Computed values

compound, space group, functional, result
BaCaIr2Ge6, Amm2, HSEsol+SOC, cell volume per atom 20 Å^3/atom
C12H14Cl8N2Sb2, P-1, r2SCAN+rVV10, ΔE_hull 141 meV atom⁻¹; crystal binding energy relative to isolated atoms 4.33 eV per atom; calculated density 2.19 g/cm3; DFT+SOC formation energy -0.362 eV per atom